Calculated properties

Q: What does HSE06 give for monoclinic ordered LaAl0.75Ga0.25 [C2/m]?
A: The volume of the unit cell is 422.7 Å³ and the number of atoms in the cell is 16.

Task: estimate the r2SCAN result for Au [Fm-3m].
Answer: volume of the unit cell 70.16 Å³, number of atoms in the cell 4 and volume per atom 17.54 Å³

Task: estimate the PBEsol result for chalcopyrite AgGaSe2 [I-42d].
Answer: volume of the unit cell 388.6 Å³ and number of formula units Z 4

Task: estimate the PBEsol result for CaCrF6 [R-3].
Answer: volume of the unit cell (hexagonal axes) 364.6 Å³ and number of atoms in the cell 24

Task: estimate the HSE06 result for Sc2LiAgTe4 [Ima2].
Answer: volume of the unit cell 853.1 Å³ and number of formula units Z 4

Q: What does r2SCAN give for orthorhombic NiO6PrTe [Pna21]?
A: The volume of the unit cell (Z = 4) is 432.0 Å³.

Q: What does r2SCAN give for trigonal CaO6TeZr [P312]?
A: The volume of the unit cell (9 atoms) is 123.5 Å³ and the volume per atom is 13.73 Å³.

Q: What does r2SCAN give for hexagonal BeN2Re [P63/mmc]?
A: The volume of the unit cell is 66.26 Å³, the number of formula units Z is 2 and the volume per atom is 8.283 Å³.

Task: estimate the PET-OMat-S (machine-learned potential) result for rhombohedral Fe3Mn3Pt2 [R-3m] (remark: not the ground state).
Answer: volume of the unit cell (hexagonal axes, Z = 3) 320.5 Å³

Q: What does r2SCAN+rVV10 give for orthorhombic CsDySb2Se4Te [Pnma]?
A: The volume of the unit cell is 1148 Å³, the number of atoms in the cell is 36 and the volume per atom is 31.89 Å³.

Task: estimate the r2SCAN result for tetragonal BaPtCm2O5 [P4/mbm].
Answer: volume of the unit cell 268.0 Å³ and number of atoms in the cell 18

Q: What does PET-MAD-S 1.6+D3(BJ) (machine-learned potential) give for Al4TeSeS2 [R3m]?
A: The volume of the unit cell (hexagonal axes) is 591.4 Å³, the number of atoms in the cell is 24 and the volume per atom is 24.64 Å³.